First-principles data

TASK predicts that Al₂B₄N₃As₃ (Amm2) has a calculated minimum direct band gap of 1.404 eV.
r²SCAN+rVV10 predicts that Ba₃Si₂P₄ (C2/c) has a ΔE_hull of 99 meV atom⁻¹, a cohesive energy of 4.31 eV atom⁻¹ and a density of 4.11 g/cm^3.